DFT results

## BaSr₄InAl₅ (space group P6̄m2, No. 187)
r2SCAN results
mean net atomic charge of Ba from Bader analysis: 0.96 e
mean net atomic charge of Sr from Bader analysis: 1.23 e
mean net atomic charge of In from Bader analysis: -1.99 e
mean net atomic charge of Al from Bader analysis: -0.78 e

## Sc₁₁Al₂Ge₈ (space group I4/mmm, No. 139)
r2SCAN results
mean Bader atomic volume of scandium: 11.9 Å3
mean Bader atomic volume of aluminum: 19.8 Å3
mean Bader atomic volume of germanium: 29.3 Å3

## CsK2Au3As2 (space group R-3m)
r2SCAN+rVV10 shifted to the HSE06 gap results
n(0): 2.96
electronic dielectric constant: 8.74
589 nm refractive index: 3.87
long-wavelength Δn: 0.214
birefringence value (Δn) at λ = 589 nm: 0.705
optical absorption edge at 1 μm⁻¹ (direct transitions only): 1.50 eV

## CaAlAsO (space group P6₃mc, No. 186)
r2SCAN results
averaged LO-phonon energy ELO: 47 meV